First-principles data

Crystal; Space group; Theory; Largest local moment [μ_B]; Magnetization [T]; Energy of the lowest non-ferromagnetic order relative to the ferromagnetic state [meV per magnetic atom]
tetragonal K3FeO4; I-42m; DFT-PBE; 1.94; 0.00; -4